Simulation summary

Q: What does PBEsol+DMFT give for CrMoCo8 (P4/m)?
A: The electronic heat capacity coefficient γ is 110.4 mJ/(mol K²).

Q: What does PBEsol+DMFT give for cubic ScCo$_4$Zn (No. 216) (+4.5% uniaxial deformation along [111], cell otherwise fixed)?
A: The electronic heat capacity coefficient γ is 76.26 mJ/(mol K²).

Task: estimate the PBEsol+DMFT result for monoclinic VHf$_2$S$_2$Se$_4$ (No. 5) (constrained to the SnHf$_2$S$_2$Se$_4$ lattice).
Answer: electronic heat capacity coefficient γ 56.961 mJ/(mol K²)

Q: What does PBEsol+DMFT give for trigonal TiWVC$_3$ (No. 156) ((10$\bar{1}$0) in-plane biaxial strain of +1%)?
A: The electronic heat capacity coefficient γ is 7.626 mJ/(mol K²).

Q: What does PBEsol+DMFT give for the (101) facet of tetragonal TiAu$_4$ (No. 87) (6.7-Å-thick slab)?
A: The electronic heat capacity coefficient γ is 11.410 mJ/(mol K²).

Q: What does PBEsol+DMFT give for MnP-type VS ((010) in-plane biaxial strain of -0.8%)?
A: The electronic heat capacity coefficient γ is 7.098 mJ/(mol K²).

Task: estimate the PBEsol+DMFT result for the (11$\bar{2}$0) facet of trigonal Ru$_3$Co$_2$Ni (No. 156) (3.9-Å-thick slab).
Answer: electronic heat capacity coefficient γ 146.52 mJ/(mol K²)

Q: What does PBEsol+DMFT give for Fe3InSn2 (P6/mmm) (at 12 GPa)?
A: The electronic heat capacity coefficient γ is 165.60 mJ/(mol K²).

Task: estimate the PBEsol+DMFT result for monoclinic Ti$_2$SO$_2$ (No. 5).
Answer: electronic heat capacity coefficient γ 7.650 mJ/(mol K²)

Q: What does PBEsol+DMFT give for Ru?
A: The electronic heat capacity coefficient γ is 2.200 mJ/(mol K²).
In the lab, it shows a Sommerfeld coefficient of 2.8 mJ/(mol K²) (A3).

Task: estimate the PBEsol+DMFT result for tetragonal Ti$_3$RuCoCu (No. 99).
Answer: electronic heat capacity coefficient γ 13.680 mJ/(mol K²)

Q: What does PBEsol+DMFT give for Ta5Mo (Cmmm)?
A: The electronic heat capacity coefficient γ is 15.858 mJ/(mol K²).

Q: What does PBEsol+DMFT give for the (10$\bar{1}$1) facet of rhombohedral Nb$_6$Mn$_7$ (No. 166) (4.1-Å-thick slab)?
A: The electronic heat capacity coefficient γ is 77.47 mJ/(mol K²).

Q: What does PBEsol+DMFT give for trigonal TiVMo$_2$N$_4$ (No. 156)?
A: The electronic heat capacity coefficient γ is 14.344 mJ/(mol K²).

Q: What does PBEsol+DMFT give for a (001)-oriented film of RuIr$_3$Co (~10 Å thick, indexed on the ordered crystal's axes, outermost Ir replaced by Ni)?
A: The electronic heat capacity coefficient γ is 29.170 mJ/(mol K²).

Task: estimate the PBEsol+DMFT result for 1T-NbSe$_2$ (No. 164).
Answer: electronic heat capacity coefficient γ 4.704 mJ/(mol K²)
When NbSe2 (2H, P63/mmc) is measured, the Sommerfeld coefficient is 18.51 mJ/(mol K²).

Task: estimate the PBEsol+DMFT result for Y3Ru2Ni (P4/mmm) (-1% biaxial strain in the (110) plane).
Answer: electronic heat capacity coefficient γ 5.820 mJ/(mol K²)

Task: estimate the PBEsol+DMFT result for rhombohedral LiNi (No. 166) (constrained to the MgNi lattice).
Answer: electronic heat capacity coefficient γ 22.92 mJ/(mol K²)

Q: What does PBEsol+DMFT give for hexagonal Sc$_2$Co$_3$Ir$_3$B$_4$ (No. 191)?
A: The electronic heat capacity coefficient γ is 28.62 mJ/(mol K²).

Q: What does PBEsol+DMFT give for Cr3WTi2C6 (C2/m) (-4.5% uniaxial strain along [010])?
A: The electronic heat capacity coefficient γ is 36.13 mJ/(mol K²).

Q: What does PBEsol+DMFT give for cubic TaNbWMo (No. 216) (+0.75% strain applied along the [001] axis)?
A: The electronic heat capacity coefficient γ is 5.420 mJ/(mol K²).

Task: estimate the PBEsol+DMFT result for BaAgNiAl5 (C2).
Answer: electronic heat capacity coefficient γ 6.008 mJ/(mol K²)

Q: What does PBEsol+DMFT give for the (0001) facet of rhombohedral CoPd (No. 166) (8.4-Å-thick slab)?
A: The electronic heat capacity coefficient γ is 51.60 mJ/(mol K²).

Task: estimate the PBEsol+DMFT result for the (001) facet of monoclinic Ir$_2$Co (No. 12) (12.0-Å-thick slab).
Answer: electronic heat capacity coefficient γ 20.754 mJ/(mol K²)

Task: estimate the PBEsol+DMFT result for hexagonal LaNbSi$_3$ (No. 194).
Answer: electronic heat capacity coefficient γ 6.525 mJ/(mol K²)

Q: What does PBEsol+DMFT give for trigonal VNb$_3$CN$_3$ (No. 156)?
A: The electronic heat capacity coefficient γ is 10.256 mJ/(mol K²).

Task: estimate the PBEsol+DMFT result for δ-Al$_3$Ni$_2$ (No. 164).
Answer: electronic heat capacity coefficient γ 3.355 mJ/(mol K²)

Task: estimate the PBEsol+DMFT result for Ni3Ag2Al (C2/m).
Answer: electronic heat capacity coefficient γ 11.304 mJ/(mol K²)

Task: estimate the PBEsol+DMFT result for cubic NbMnCoGa (No. 216).
Answer: electronic heat capacity coefficient γ 1.464 mJ/(mol K²)

Task: estimate the PBEsol+DMFT result for tetragonal Ga$_4$Fe$_4$N (No. 139).
Answer: electronic heat capacity coefficient γ 45.675 mJ/(mol K²)

Task: estimate the PBEsol+DMFT result for hexagonal Ti$_2$NiAl$_3$ (No. 194).
Answer: electronic heat capacity coefficient γ 23.856 mJ/(mol K²)

Q: What does PBEsol+DMFT give for Hf2TaNbSi2 (Immm)?
A: The electronic heat capacity coefficient γ is 6.564 mJ/(mol K²).